Calculated properties

* KNa$_2$FeH$_6$ (P-1): DFT-HSE06 computed bandgap 3.49 eV
* V$_3$Cr$_2$Pd (P4/mmm): DFT-r2SCAN electronic density of states at the Fermi level N(E$_F$) 0.84 per eV per atom
* AgMg(110) on a MoB(112) substrate: r2SCAN+rVV10 work of separation (WoS) 2.50 J/m², W$_{ad}$ (capped at 2γ_metal) 2.18 J/m², contact angle θ 0 degrees, metal–substrate distance 1.96 Å
* ordered HgTe$_{0.8}$Se$_{0.2}$ (R3m): r2SCAN+rVV10 atomic volume 33.6 A^3/atom
* C$_{16}$H$_{11}$NOS$_2$ (P-1): r2SCAN + spin-orbit coupling spin-orbit-induced spin splitting in the valence band 0.00 meV, VB spin-splitting coefficient α 0.00 eV Å, magnitude of the conduction-band spin splitting 0.00 meV, conduction-band spin-splitting coefficient α 0.00 eV Å
* LaBr2Cl (Cmcm): DFT-HSE06 bulk modulus B 10 GPa
* Ti5MnIr6 (Immm): DFT-r2SCAN bare plasma frequency ω$_{pl}$ 2.62 eV, RMS Fermi velocity 2.63 ×10⁵ m/s, product of resistivity and mean free path 21.8 ×10⁻¹⁶ Ω m², minimum plasma frequency 2.32 eV, maximum plasma frequency 2.76 eV, product of resistivity and electron mean free path along the most favourable axis 16.3 ×10⁻¹⁶ Ω m²
* HgCd$_7$S$_6$Se$_2$ (P3m1): DFT-r2SCAN strong-absorption onset (α = 10 μm⁻¹) 2.780 eV, reflectivity at 589 nm 19.82 %, real refractive index (589 nm) 2.574, extinction coefficient κ (λ = 589 nm) 0.259, real refractive index (193 nm) 2.261, extinction coefficient κ (λ = 193 nm) 1.546
* CsRb2UF6 (R3): r2SCAN+U net magnetization 0.14 T
* ordered AlP$_{0.6}$As$_{0.4}$ (R3m), under biaxial strain of +2.4% in the (0001) plane: DFT-r2SCAN lowest zone-center optical phonon frequency (negative if imaginary) 61.36 cm⁻¹, average lattice thermal conductivity at 300 K 47.41 W m⁻¹ K⁻¹, κ$_L$ perpendicular to c at 300 K 56.93 W m⁻¹ K⁻¹, isotropic average of the lattice thermal conductivity tensor at 300 K in the absence of isotopic disorder 47.41 W m⁻¹ K⁻¹
* CaPd(CO$_3$)$_2$ (R-3): DFT-r2SCAN V$_{zz}$(Ca) -1.72 ×10²¹ V/m², Ca quadrupolar asymmetry parameter η$_Q$ 0.00, magnitude of the Ca quadrupole coupling constant 1.70 MHz, position of the highest-frequency peak in the calcium NQR spectrum 0.365 MHz, V$_{zz}$(C) 2.88 ×10²¹ V/m², C quadrupolar asymmetry parameter η$_Q$ 0.00
* Ni$_2$ZnIn$_2$ (P-3m1): DFT-r2SCAN average partial charge on nickel by Bader partitioning -0.41 e, average partial charge on zinc by Bader partitioning 0.20 e, average partial charge on indium by Bader partitioning 0.31 e
* WTaNbMo$_3$ (Cmm2): vdW-DF3-opt2 atomic volume 16.3 A^3/atom
* RbCuBr$_3$ (I4/mmm): DFT-HSE06 computed minimum direct band gap 0.20 eV, bandgap calculated with spin–orbit coupling (SOC) 0.09 eV, computed min. direct gap (incl. SOC) 0.21 eV
* RaPb$_4$S$_5$ (Immm): r2SCAN+rVV10 DOS effective mass m$_d$* of the conduction band 0.67 m_0, effective density of states in the conduction band at 300 K 1.4e+19 per cm³, gap to the next-higher conduction band 0.11 eV, m$_h$ 0.34 m_0, m$_h$* (DOS) 0.57 m_0, N$_v$ at 300 K 1.1e+19 per cm³
* YCuSeTe (R-3m), in the unit cell of LaCuSeTe: DFT-PBEsol (remark: without LO-TO splitting) highest Γ-point phonon frequency 180 cm⁻¹
* FeCu$_2$Au (R-3m), in the unit cell of FePd$_2$Au: optPBE-vdW net magnetization 0.73 μB per atom
* gamma-brass Co$_2$Zn$_{11}$: DFT-r2SCAN net magnetization 0.096 T, spin polarization at the Fermi level -58 %
* Mn5P4 (I4/m): DFT-r2SCAN orbital-resolved DOS at E$_F$ for Mn 3d (eV⁻¹ per Mn atom) 0.72, orbital-resolved DOS at E$_F$ for P 3p (eV⁻¹ per P atom) 0.27
* LaCeSbO2 (I4mm): DFT-r2SCAN largest magnetic moment from the spin density integrated over an atomic sphere 0.63 Bohr magnetons
* Li$_2$YSc$_6$ZrV$_2$N$_{11}$ (Pm): DFT-r2SCAN largest site-resolved magnetic moment 1.36 Bohr magnetons, net magnetization 0.07 T, absolute DOS spin polarization at E$_F$ 30 %, ferromagnetic stabilization energy relative to the lowest competing magnetic order -60 meV per magnetic atom
* ordered Cd$_{0.5}$Zn$_{0.5}$Te (Cm), Li-for-Zn substitution, Wyckoff position 2a (0.49, 0, 0.49): DD-RSH-CAM (remark: further charges may be stable) E(−/+) - E$_{VBM}$ 0.05 eV, E$_{CBM}$ - E(−/+) 2.20 eV
* Sr2MgAsP (Cmc21), holes: r2SCAN + spin-orbit coupling (PF/τ)_max (600 K) 14 ×10¹⁰ W/(m K² s), (PF/τ)_max (900 K) 25 ×10¹⁰ W/(m K² s)
* La$_2$PtAl$_6$Si$_4$ (R-3m), (10-11) surface plane, thickness t = 3.6 Å: DFT-HSE06 workfunction 4.10 eV
* ordered CdTe$_{0.5}$S$_{0.5}$ (R3m): HSE06 + spin-orbit coupling relaxation-time-normalized electrical conductivity of the undoped crystal parallel to the a axis at 300 K 1.2e-05 ×10¹⁸ per Ω m s, relaxation-time-normalized electrical conductivity of the undoped crystal parallel to the a axis at 600 K 0.010 ×10¹⁸ per Ω m s, relaxation-time-normalized electrical conductivity of the undoped crystal parallel to the a axis at 900 K 0.12 ×10¹⁸ per Ω m s, intrinsic σ/τ along c at 300 K 7.4e-06 ×10¹⁸ per Ω m s, intrinsic σ/τ along c at 600 K 0.0066 ×10¹⁸ per Ω m s, intrinsic σ/τ along c at 900 K 0.082 ×10¹⁸ per Ω m s
* ZnInGaTe4 (I-4): r2SCAN+rVV10 first moment of the normalized zinc partial phonon density of states 133 cm⁻¹, first moment of the normalized indium partial phonon density of states 118 cm⁻¹, first moment of the normalized gallium partial phonon density of states 161 cm⁻¹, first moment of the normalized tellurium partial phonon density of states 107 cm⁻¹
* aluminium antimonate (I4$_1$md), absolute temperature 600 K: DFT-r2SCAN Λ$_{median}$ of heat-carrying phonons 31 nm, median group velocity v$_g$ of the heat carriers 4.0 km/s, median lifetime of heat-carrying phonons 6.5 ps
* Ba$_4$N$_2$HI (R-3m): r2SCAN+rVV10 energy above hull (E$_{hull}$) 16 meV per atom, cohesive energy per atom 3.79 eV per atom, theoretical density 5.36 g/cc, heat of formation with spin-orbit effects included -1.004 eV per atom
* TcAu$_2$Tl$_5$ (P4/nmm): DFT-r2SCAN net magnetization 0.00 μB per atom
* MgFeF$_4$ (P-1): r2SCAN+U shifted to the HSE06 gap static refractive index n(0) 1.47, ε$_∞$ 2.17, real refractive index (589 nm) 1.48, optical anisotropy Δn in the long-wavelength limit 0.019, birefringence value (Δn) at λ = 589 nm 0.020, Abbe number 76
* TaNbCo$_4$Al$_6$ (I4/mmm), under biaxial strain of +0.5% in the (100) plane: DFT-PBEsol atomic volume 13.0 A^3/atom
* Y-114 (Cmc2$_1$): r2SCAN+U effective mass of electrons 17.00 m_0